We ran rev-vdW-DF2 on VW3S7Se (P3m1) and found that its unit cell volume (12 atoms) is 216.7 Å³.